DFT results

DFT-r2SCAN run on Ce2Fe17H3 in R-3m, #166 finished: electrons per atom (filled shells, Ce 5d) = 2.8, band centre from the Fermi level (filled shells, Ce 5d) = -2.53 eV, electrons per atom (filled shells, Ce 4f) = 1.1, band centre from the Fermi level (filled shells, Ce 4f) = -0.56 eV, electrons per atom (filled shells, Fe 3d) = 6.7, band centre from the Fermi level (filled shells, Fe 3d) = -2.44 eV
DFT-HSE06 run on ZrTaAlC in P6_3mc, #186 finished: calculated band gap = 0.0 eV
DFT-r2SCAN run on HfPd5 in Cmmm finished: states at the Fermi level = 0.29 per eV per atom
DFT-HSE06 run on WSeS in P-6m2, Se on W's site, site 1d at 1/3 2/3 0.5 finished: transition level above valence band (+1/0) = 0.22 eV, transition level below conduction band (+1/0) = 0.95 eV, transition level above valence band (0/-1) = 1.08 eV, transition level below conduction band (0/-1) = 0.09 eV
DFT-r2SCAN run on La3Si6N11 in P4bm, #100 finished: rms displacement along one axis at 298 K (La) = 0.066 Å, rms displacement along one axis at 298 K (Si) = 0.054 Å, rms displacement along one axis at 298 K (N) = 0.069 Å
DFT-r2SCAN run on Zn3(HPO4)(SeO3)2·H2O in P-1, #2 finished: electron density of states mass = 4.2 m_e, effective density of conduction states at 300 K = 2.1e+20 per cm³, distance to the next conduction band = 0.07 eV, hole mass = 2.7 m_e, hole density of states mass = 3.6 m_e, effective density of valence states at 300 K = 1.7e+20 per cm³
optB86b-vdW run on L12 Ni3Fe in Pm-3m, #221, substitutional Ge on the Ni site (Ge(Ni)), 1 in 24 finished: density of states within about 0.4 eV of the Fermi level = 1.004 states/eV per atom, spin polarisation near the Fermi level = -63.47 %, largest spin moment on one atom = 2.872 μB
DFT-r2SCAN run on BaBe2(PO4)2 in P-3m1, #164 finished: volume = 13 Å³/atom
DFT-r2SCAN run on SrAu6Ge4 in I-42m, #121 finished: states at Fermi level with spin-orbit coupling = 0.24 per eV per atom
vdW-DF-cx run on Mn2N in P63/mmc, +1.2% biaxial strain in the (0001) plane finished: density of states within about 0.2 eV of the Fermi level = 0.846 states/eV per atom, energy relative to the unstrained cell = 4.843 meV/atom, mean in-plane stress, positive in tension = 7.488 GPa
DFT-HSE06 run on CaCuAs2O7 in P2_1/c, #14 finished: sizes of the largest moments within atomic spheres (Cu) = 0.78 μB
DFT-r2SCAN run on Ba9Y2Si6O24 in R-3, #148 finished: elastic constant (C15) = -9.2 GPa
DFT-r2SCAN run on Ba2LaReO6 in Fm-3m, #225 finished: states at Fermi level with spin-orbit coupling = 0.35 per eV per atom
DFT-r2SCAN run on IrPdGe2 in Pmn21 finished: shear modulus = 81.4 GPa, Young's modulus = 211 GPa, Poisson ratio = 0.29, density = 11.7 g/cm³, hydrostatic bulk modulus = 168 GPa, universal anisotropy index = 0.22
DFT-r2SCAN run on AuAl in Pnma finished: mean Bader basin volume (Au) = 27.2 Å³, mean Bader basin volume (Al) = 7.3 Å³
r2SCAN+rVV10 run on KSe2Br4 in P1 finished: electron density of states mass = 4.4 m_e, effective density of conduction states at 300 K = 2.3e+20 per cm³, distance to the next conduction band = 0.16 eV, hole mass = 7.5 m_e, hole density of states mass = 7.2 m_e, effective density of valence states at 300 K = 4.8e+20 per cm³
DFT-r2SCAN run on AgBS2 in I-42d, #122 finished: electron mass (in the ab plane) = 0.42 m_e, electron mass (along c) = 0.33 m_e
DFT-r2SCAN run on K4Na2Si6O15 in C2/c, #15 finished: field gradient Vzz (Na) = 1.57 ×10²¹ V/m², field gradient's asymmetry (Na) = 0.38, quadrupole coupling size (Na) = 3.95 MHz, highest NQR line (Na) = 2.02 MHz
DFT-r2SCAN run on BaLaCuO3 in Cmcm, #63 finished: mean Bader basin volume (Ba) = 27.1 Å³, mean Bader basin volume (La) = 19.1 Å³, mean Bader basin volume (Cu) = 17.5 Å³, mean Bader basin volume (O) = 16.8 Å³
DFT-PBEsol run on SnGe3C2 in P3m1, #156, +1.6% biaxial strain in the (0001) plane finished: density of states within about 0.2 eV of the Fermi level = 0.118 states/eV per atom, energy relative to the unstrained cell = 5.551 meV/atom, mean in-plane stress, positive in tension = 3.348 GPa
DFT-r2SCAN run on ErFe2B2 in I4/mmm, #139 finished: mean Bader charge (Er) = 1.63 e, mean Bader charge (Fe) = 0.13 e, mean Bader charge (B) = -0.94 e
r2SCAN+rVV10 run on NaPb2AcSe4 in I4/mmm, #139 finished: formation energy = -1.3 eV/atom
r2SCAN+rVV10 run on SrCaAg2I6 in R-3 finished: mean Bader basin volume (Ag) = 27.5 Å³, mean Bader basin volume (Sr) = 20.4 Å³, mean Bader basin volume (Ca) = 14.5 Å³, mean Bader basin volume (I) = 51.0 Å³
DFT-r2SCAN run on Mn2RhAuN in P4/mmm, #123 finished: mean Bader basin volume (Mn) = 10.2 Å³, mean Bader basin volume (Rh) = 15.0 Å³, mean Bader basin volume (Au) = 21.1 Å³, mean Bader basin volume (N) = 8.9 Å³
r2SCAN with HSE06 band edges run on NbRh3 on Si(111) (remark: this method failed its lab check) finished: electron barrier = 0.54 eV, hole barrier = 0.58 eV
DFT-PBEsol run on SrY4In5 in P4/mmm, #123 finished: formation energy = -0.5 eV/atom
DFT-HSE06 run on La2MgTiO6 in P21/c, (010) surface, ending in 2 O over La, from the bulk band edges finished: surface electron affinity = 2.2 eV
DFT-r2SCAN run on BaAg3P in Cmcm, #63, no spin finished: density = 7.22 g/cm³, cohesive energy = 3.31 eV/atom, states at Fermi level = 0.129 per eV per atom
DFT-r2SCAN run on LaPtAgSn2 in P4/nmm, #129 finished: field gradient Vzz (La) = 6.66 ×10²¹ V/m², field gradient's asymmetry (La) = 0.00, quadrupole coupling size (La) = 33.2 MHz, highest NQR line (La) = 7.11 MHz, field gradient Vzz (Ag) = -4.12 ×10²¹ V/m², field gradient's asymmetry (Ag) = 0.00
DFT-r2SCAN run on BaZr3O4F6 in Fm-3m, #225 finished: mean phonon frequency (Ba) = 110 cm-1, mean phonon frequency (Zr) = 238 cm-1, mean phonon frequency (O) = 483 cm-1, mean phonon frequency (F) = 287 cm-1
r2SCAN+rVV10 run on Ca5Sb2As2 in Cmce finished: hole mass (along c) = 0.42 m_e, hole mass (along b) = 0.59 m_e, hole mass (along a) = 2.5 m_e
DFT-r2SCAN run on TiRh4Zn2Al in P4/mmm, #123 finished: resistivity rise at 300 K = 0.37 % per K, resistivity at 77 K = 0.87 μΩ cm, resistivity of 8nm wire along best of three axes at 300 K = 14 μΩ cm, current weighted mean free path at 300 K = 34 nm, Drude lifetime at 300 K = 46 fs, electronic thermal conductivity by Wiedemann Franz at 300 K = 110 W/(m K)